Simulation summary

Sr4Al6MoO16 (I-4m2)
functional: DFT (r2SCAN)
largest electrons' part of the Pockels coefficient: 0.46 pm/V